DFT results

We ran r2SCAN+U on KSr2Cr2F11 in I4/mmm and found that its maximum integrated spin magnetization within an atomic sphere is 2.37 μB.
When Zr4TiAl3 in Pmma is calculated with r²SCAN, the maximum integrated spin magnetization within an atomic sphere is 1.30 μB and the altermagnetic stabilisation energy, min E_other − min EAM is -79 meV per magnetic atom.
We ran r²SCAN on ScZrFe2 in Fm-3m and found that its maximum integrated spin magnetization within an atomic sphere is 2.14 μB.
When Rb2SrMnBr6 in Fm-3m is calculated with r2SCAN+U+rVV10, the maximum integrated spin magnetization within an atomic sphere is 4.54 μB.